First-principles data

formula  space group  theory  result
NiFe  R-3m, no. 166  MEAM (force field)  unit cell volume (hexagonal axes, 6 atoms) 68.78 Å³
Al2B3As3Sb2  Imm2, no. 44  PET-MAD-S 1.6 (machine-learned potential)  volume of the unit cell (Z = 2) 379.7 Å³
alpha-HfNBr  -  HSEsol  cell volume 130.6 Å³; number of atoms in the cell 6
Hf2Zn  I4/mmm, no. 139  r²SCAN  cell volume 117.1 Å³; number of formula units Z 2; volume per atom 19.52 Å³
NiAs-type IrSn  -  r2SCAN+rVV10  conventional cell volume 77.08 Å³; number of atoms in the cell 4
KCrVF6  I-4m2  r2SCAN+U  unit cell volume (Z = 2) 264.2 Å³; volume per atom 14.68 Å³
Ge3N4  R-3m  r²SCAN  cell volume (hexagonal axes, Z = 3) 235.6 Å³
InGa3N4  P-43m, no. 215  SevenNet-0 (machine-learned potential)  cell volume V 102.0 Å³; number of formula units Z 1